First-principles data

Within r²SCAN+rVV10 with HSE06 band edges, Au(111) on MgF2(110) (rutile structure) is found to have an electron barrier height of 3.73 eV.
Within r²SCAN+rVV10 with HSE06 band edges, a TiSi(210)/Sc2O3(100) Schottky contact (remark: this method failed a lab check: a barrier's change between two metals on one substrate) is found to have an electron barrier height of 1.33 eV and a hole barrier height of 4.35 eV.